Calculated properties

Li4Sc3AlSe8 (R-3m) was studied in r2SCAN shifted to the HSE06 gap, where its n⊥c (λ = 589 nm) equals 3.11 and its refractive index at 589 nm for light polarized along c equals 2.71.